First-principles data

When a missing Cs atom in PmPr₂Cs₃S₆ (C2/m) (4g site at (0, 0.33, 0)) is calculated with r²SCAN+rVV10 with HSE06 band edges (remark: further charges may be stable), the ZPL of the conduction-band-to-defect transition (initial charge state 0) is 2.59 eV, the structural relaxation energy after a defect of charge 0 captures an electron is 0.47 eV, the mean energy of the phonons coupled to electron capture by a center of charge 0 is 23 meV, the Huang–Rhys factor (lower bound) for electron capture in the 0 charge state is 20.5, the classical ΔEb for nonradiative electron capture at charge 0 is 2.38 eV and the luminescence band maximum for radiative capture of an electron by the defect with charge 0 is 2.12 eV.
When AlCo₂Si (Fm-3m) is calculated with r2SCAN, the volume is 10.8 A^3/atom.
We ran r2SCAN on NpMn₂Li₃S₆ (C2/m) and found that its volume is 18.1 A^3/atom.
We ran LDA on BiPbCu (F-43m) (remark: without LO-TO splitting) and found that its highest optical phonon frequency at Γ is 107 cm^-1.
When Al₂CrTi₃ (Cmmm) is calculated with r2SCAN, the volume is 15.2 A^3/atom.
When a Pt substitutional on Co (next to 1 Co, 2 Fe, 7 Ni and 2 Pd) in Ni₉PdCo₃Fe₃ (Pm) (substitution level 1/6) is calculated with r2SCAN, the density of electronic states g(E) within roughly 0.4 eV on either side of the Fermi level is 0.797 states/eV per atom, the spin polarization around the Fermi energy is -66.40 %, the net spin magnetization integrated over the cell is 40.97 μ_B and the maximum local spin moment is 3.144 μ_B.
When amorphous germanium-selenium-sulfur (13 at.% Ge, 57 at.% Se and 30 at.% S) is calculated with r²SCAN+rVV10 (remark: a learned potential made the glass; its conductivities tend to be high), the Cahill-Pohl minimum thermal conductivity at room temperature is 0.25 W/mK, the high-temperature limit of the Cahill-Pohl minimum thermal conductivity is 0.25 W/mK, the longitudinal sound velocity is 2.10 km/s and the transverse acoustic velocity is 1.12 km/s.
When Al3As2Sb (Imm2) is calculated with PBEsol, the Voigt–Reuss–Hill shear modulus is 35.38 GPa, the E_VRH is 89.83 GPa, the ν_VRH is 0.270, the Vickers hardness predicted by an empirical model is 5.342 GPa and the vL (polycrystal) is 5.340 km/s.
We ran r2SCAN on SnAgTb (P6₃mc) and found that its C11 is 148 GPa, its C12 is 70.2 GPa, its C13 is 41.1 GPa, its C33 is 120 GPa and its C44 is 53.7 GPa.
We ran PET-OMat-S (machine-learned potential) on Al₈N₂P₄SbAs (Fmm2) and found that its volume is 18.8 A^3/atom.
When O vacancy in Sr2ZnPdO5 (Cmc21) (site 4a at 0 0.36 0.68) is calculated with DD-RSH-CAM (remark: further charges may be stable), the (+2/+1) CTL above the VBM is 0.15 eV, the (+2/+1) CTL below the CBM is 2.80 eV, the (+1/0) CTL above the VBM is 1.64 eV and the (+1/0) CTL below the CBM is 1.30 eV.
When SrCa(SO4)2 (P-3m1) is calculated with r2SCAN, the calculated Eg is 5.95 eV.
When YCd₄O₁₀B₃ (Cm) is calculated with r²SCAN+rVV10, the heat of formation is -2.29 eV atom⁻¹.
We ran r²SCAN+rVV10 on the 119Sn Mössbauer spectrum of K3Na2SnBi3 (Ibca) and found that its tin isomer shift referenced to SnO₂ or CaSnO₃ is 2.02 mm/s, its Mössbauer quadrupole splitting of tin is 0.52 mm/s, its EFG Vzz (Sn) is -6.00 ×10²¹ V/m² and its EFG asymmetry parameter η at the Sn site is 0.57.
We ran r2SCAN on a Se substitutional on S in stannite-type HgCu₂GeS₄ (substitution level 1/16) and found that its lattice constant a is 5.526 Å, its length of lattice vector c is 10.52 Å, its doped-site bond distance d_avg, averaged over the 4 nearest neighbours is 2.466 Å and its change in average atomic volume is 0.975 %.
When Ga₂Ba₅N₄ (Cmce) is calculated with r²SCAN+rVV10, the C44 is 23.0 GPa, the C55 is 13.2 GPa and the C66 is 17.4 GPa.
When RuSc₂La (P4/mmm) is calculated with r2SCAN, the density of states at the Fermi energy is 0.81 per eV per atom.
We ran r²SCAN+rVV10 with HSE06 band edges on a Ge substitutional on As in CdCsAsSe₃ (P2₁/c) (under the most favorable growth conditions for the defect) and found that its defect formation energy of the +1 charge state for EF at the valence band edge is 0.18 eV, its defect formation energy of the 0 charge state for EF at the valence band edge is 0.76 eV and its defect formation energy of the -1 charge state for EF at the valence band edge is 2.11 eV.
We ran r2SCAN on a (013) slab of SnPd₂BaSb (P2₁/m) and found that its γ_surf is 0.73 J/m².
We ran r2SCAN on BiZnTi₆ (P-6m2) and found that its paramagnetic Curie–Weiss temperature is -270 K.
We ran r²SCAN+U on V₃CaO₅ (P2₁/m) and found that its heat of formation is -2.64 eV atom⁻¹.
We ran r2SCAN on Au₂Sr₃ (R-3) and found that its R(450 nm) is 61 %, its R(550 nm) is 67 %, its R(633 nm) is 69 % and its R(650 nm) is 68 %.
When negative charge carriers (e⁻) in K₂SnN₆H₁₂ (R-3) is calculated with HSE06 + SOC, the S (600 K, doping 1e+18 cm⁻³) is -482 μV K⁻¹, the S (600 K, doping 1e+19 cm⁻³) is -287 μV K⁻¹ and the S (600 K, doping 1e+20 cm⁻³) is -116 μV K⁻¹.
We ran r2SCAN on MnAg₂AsS₄ (I-4) and found that its d(log moment)/d(log volume) is 0.42 and its incompressibility K is 57.3 GPa.
We ran Boltzmann equation in r²SCAN, with Zn's mass set to 112.4 on Zn₅OS₄ (I-4m2) (temperature: 300, mass of: Zn, mass: 112.4) and found that its off-diagonal share of the phonon thermal conductivity at room temperature from r2SCAN Boltzmann transport with one atomic species assigned a different mass is 1.41 %, its Γ_4ph/Γ_total of heat-carrying phonons at room temperature (r2SCAN, BTE, mass of one element changed) is 13.8 %, its phonon MFP at 50% κL accumulation at room temperature from the r2SCAN BTE with the atomic mass of one element modified is 221.5 nm, its lattice thermal conductivity along the a axis at room temperature from the Boltzmann transport equation in r2SCAN with the atomic mass of one element changed is 13.84 W/mK, its κl,b (300 K, BTE, r2SCAN, mass substitution on one element) is 13.84 W/mK and its c-axis lattice thermal conductivity at room temperature from the Boltzmann transport equation in r2SCAN with the atomic mass of one element altered is 11.12 W/mK.
When Mn₅Sb (Cmmm) is calculated with r2SCAN, the interband ε2 at 3 eV is 12 and the interband ε2 at 5 eV is 10.
We ran PBEsol on a Pb substitutional on Cu in Cu₂BeSiS₄ (I-42m) (substitution level 1/10) and found that its calculated largest energy gap near the Fermi level is 1.194 eV and its calculated energy separation between the highest filled and lowest empty states is 0.000 eV.
We ran r²SCAN+rVV10 on Fd-3m ZrW2(110) on R3c BiFeO3(11-20) and found that its minimum distance across the interface d_min is 2.00 Å and its interface dipole is -1.03 eV.
When Ga₂CuCo (P4/mmm) is calculated with r2SCAN, the Fermi-level DOS projected onto Co 3d orbitals (per eV per Co atom) is 0.34, the Fermi-level DOS projected onto Cu 3d orbitals (per eV per Cu atom) is 0.083, the Fermi-level DOS projected onto Ga 4s orbitals (per eV per Ga atom) is 0.052 and the Fermi-level DOS projected onto Ga 4p orbitals (per eV per Ga atom) is 0.16.
When BiAl₂InSb₂ (Imm2) is calculated with r²SCAN+rVV10, the mass per unit volume is 5.41 g/cm³, the energy relative to the most stable decomposition products is 32 meV/atom and the atomization energy per atom is 3.19 eV atom⁻¹.
We ran LDA (VWN) on Cd substituting for Al (14-fold site) in PtNi2Al3 (P4/mmm) (1 in 12) and found that its density of electronic states g(E) within roughly 0.4 eV on either side of the Fermi level is 0.414 states/eV per atom.
When Y₃SiC (Pm-3m) is calculated with OFR2, the heat of formation is -0.59 eV atom⁻¹.